Crystal  Space group  System  Functional  Result
MgLaNi2Ge2  P-3m1  -  PBEsol+DMFT  highest long-lived on-site d-electron moment in the paramagnetic (PM) phase 0.061 Bohr magnetons; largest instantaneous d-electron local moment 0.962 Bohr magnetons; quasiparticle mass enhancement 1.167
BaPtAgIn  R3m  -  r2SCAN  bulk modulus B 54 GPa
MnSi2  P6222  -  r2SCAN+SOC  net magnetization 0.33 Bohr magnetons per atom
MoSCl  F4̄3m  temperature: 300  Boltzmann equation in r2SCAN+rVV10  r²SCAN+rVV10 κl,avg at room temperature 8 W/mK; lowest directional κL at room temperature (r2SCAN, phonon BTE) 7.98 W/mK; ratio of κL in the most conductive direction to that in the least conductive at room temperature (Boltzmann transport, r²SCAN) 1.00; average phonon linewidth-to-frequency ratio at room temperature from the Boltzmann transport equation with r2SCAN 0.51 %; off-diagonal share of the lattice thermal conductivity at room temperature from r2SCAN Boltzmann transport 1.33 %